DFT results

r²SCAN run on ordered Sc3CSe1.5S0.5 (space group C2/m, monoclinic) finished: ε″ (interband, 0.5 eV) = 2.3, ε″ (interband, 0.75 eV) = 0.76, ε″ (interband, 1 eV) = 0.76, ε″ (interband, 1.25 eV) = 1.1, ε″ (interband, 1.5 eV) = 1.2, ε″ (interband, 2 eV) = 3.6
HSE06 run on LiZrIrNi (space group F-43m, cubic) finished: formation energy = -0.5 eV/atom
r²SCAN run on SrTe3O8 (space group P42/m, tetragonal) finished: net spin moment = 0.0 μB per atom
r²SCAN run on LaY5Au4 (space group P4/mmm, tetragonal) finished: energy width ΔE of the hyperbolic window = 0.00 eV, mean interband ε″ (800–2500 nm) = 38
r2SCAN+D3(BJ) run on LiCaCl3 (space group Cmc21, orthorhombic) (remark: doubtful) finished: harmonic average of the effective mass of holes over crystal directions = 2.498 m_0
r²SCAN run on Cu3O2(BO3) (space group P21/c, monoclinic) finished: occupation n_3d per Cu atom = 9.2, VBM-referenced center of mass of the occupied Cu 3d partial DOS = -2.76 eV, occupation n_2p per B atom = 1.0, VBM-referenced center of mass of the occupied B 2p partial DOS = -6.18 eV, occupation n_2p per O atom = 5.0, VBM-referenced center of mass of the occupied O 2p partial DOS = -4.43 eV
r²SCAN run on Sc2CoZnC (space group P4/mmm) finished: N_3d(EF) of Sc in states/(eV·Sc atom) = 0.56, N_3d(EF) of Co in states/(eV·Co atom) = 0.70, N_3d(EF) of Zn in states/(eV·Zn atom) = 0.009, N_2p(EF) of C in states/(eV·C atom) = 0.12
r²SCAN run on SRO (space group Pnma, orthorhombic), Ru 3d core level, reference: ruthenium, in space group 194 finished: binding energy below the Fermi energy = 280.96 eV, core-level shift (CLS) = 0.96 eV, initial-state core-level shift = 1.38 eV, final-state contribution to the core-level shift = -0.42 eV
PET-MAD-S 1.6 (machine-learned potential) run on SrMgPtGe2 (space group I-4m2) finished: Voigt–Reuss–Hill shear modulus = 40.92 GPa, VRH Young's modulus = 103.3 GPa, elastic stiffness c11 = 120.6 GPa, elastic stiffness c12 = 33.90 GPa, elastic stiffness c13 = 54.77 GPa, elastic stiffness c33 = 127.2 GPa
r²SCAN run on ordered AlP0.4As0.2Sb0.4 (space group Imm2, orthorhombic) finished: effective mass of electrons = 0.27 m_0
r²SCAN run on SrPdGa (space group P-6m2, hexagonal) finished: density of states at the Fermi level = 0.70 per eV per atom
r2SCAN with HSE06 band edges run on Y2ZnS4 (space group Pnma, orthorhombic), Al at the Zn position (Al_Zn), at the allowed chemical potentials that minimize its formation energy finished: defect formation energy E^f for a mid-gap Fermi level = -0.77 eV